compound  space group  functional  remark  result
Mn2FeSn3  Cmmm  HSE12s  doubtful  unit cell volume (12 atoms) 266.2 Å³
CoPt4  I4/mmm  DFT (r2SCAN)  -  unit cell volume 145.3 Å³; number of atoms in the cell 10; volume per atom 14.53 Å³
Ca3 Cu7 Zn2  R-3m  MACE-MPA-0 (machine-learned potential)  -  unit cell volume (hexagonal axes, 36 atoms) 611.5 Å³; volume per atom 16.99 Å³
LiY4Sn4  P21/c  DFT (PBE)  -  unit cell volume (Z = 2) 488.7 Å³